Computed values

Q: What does r²SCAN give for SrCo3Ga2 [P6/mmm]?
A: The unit cell volume (Z = 1) is 97.26 Å³ and the volume per atom is 16.21 Å³.